Calculated properties

Fe6GeZn in P4/mmm by PBEsol -> unit cell volume 92.55 Å³, number of formula units Z 1, volume per atom 11.57 Å³
Hf6O in P-31m by WC -> unit cell volume (7 atoms) 132.8 Å³, volume per atom 18.96 Å³
Ag12AuSn3 in Fmm2 by PET-MAD-S 1.6 (machine-learned potential) -> cell volume V (64 atoms) 1184 Å³, volume per atom 18.49 Å³
BaGe2N2Pt2Sc4SrTh2 in P4/nmm by r²SCAN -> cell volume (28 atoms) 619.1 Å³
Al2CuNi in Imm2 by PET-OMat-S (machine-learned potential) -> volume of the unit cell (Z = 2) 103.9 Å³
BaH6IrNa in F-43m by PBEsol+D3(BJ)-ATM -> unit-cell volume (36 atoms) 439.0 Å³
Rb3Mn2As2Cl in I4mm by r2SCAN+rVV10 -> volume of the conventional unit cell 479.4 Å³, number of formula units Z 2
NaSn2 in P6/mmm by r²SCAN -> cell volume V 78.39 Å³, number of atoms in the cell 3
BBaF10P in P-62m by PBE -> conventional cell volume (39 atoms) 607.2 Å³, volume per atom 15.57 Å³
MoTe4W in Pnma by vdW-DF-cx -> volume of the conventional unit cell (24 atoms) 593.3 Å³, volume per atom 24.72 Å³
ZnTe in F-43m by r²SCAN -> unit cell volume 226.5 Å³, number of atoms in the cell 8
Co2Ni3RuTa2 in Amm2 by SevenNet-l3i5 (machine-learned potential) -> cell volume V 204.5 Å³, number of atoms in the cell 16